At the r²SCAN+rVV10 level, Sn6TeSe5 (space group C2/m) shows a barycentre of the filled part of the Te 5p band referenced to the Fermi energy of -3.46 eV, an occupation n_4p per Se atom of 4.5 and a barycentre of the filled part of the Se 4p band referenced to the Fermi energy of -3.68 eV. According to r²SCAN+rVV10, RbCuPuTe2Se (space group P2_1/m, No. 11) has a barycentre of the filled part of the Se 4p band referenced to the Fermi energy of -2.56 eV. According to r2SCAN meta-GGA, Zr3C2Sb (space group P6_3/mmc, No. 194) has a barycentre of the filled part of the Sb 5p band referenced to the Fermi energy of -3.56 eV. According to r²SCAN+rVV10, La6GeSb5 (space group C2/m, No. 12) has a barycentre of the filled part of the Ge 4p band referenced to the Fermi energy of -0.60 eV, an occupation n_5s per Sb atom of 1.5, a barycentre of the filled part of the Sb 5s band referenced to the Fermi energy of -8.21 eV, an occupation n_5p per Sb atom of 3.8 and a barycentre of the filled part of the Sb 5p band referenced to the Fermi energy of -1.42 eV.